Computed values

- Cu₂InAlSe₄ in I4̄, no. 82, holes: r²SCAN + spin-orbit coupling (remark: The undoped crystal's own electrons and holes change the coefficient by 10 μV/K or more up to 10¹⁸ per cm³ at 600 K and up to 10¹⁹ at 900 K, and the second set's often at heavier doping and lower temperature too. Those values, of which some even have their sign reversed, hang on the gap, and on giving electrons and holes the same relaxation time. r2SCAN usually makes a gap too narrow. HSE06 gives these bands a gap of 1.42 eV) Seebeck coefficient at 900 K and a carrier concentration of 1e+18 cm⁻³ -131 μV K⁻¹, Seebeck coefficient at 900 K and a carrier concentration of 1e+19 cm⁻³ 507 μV K⁻¹, Seebeck coefficient at 900 K and a carrier concentration of 1e+20 cm⁻³ 375 μV K⁻¹, Seebeck coefficient at 900 K and a carrier concentration of 1e+21 cm⁻³ 188 μV K⁻¹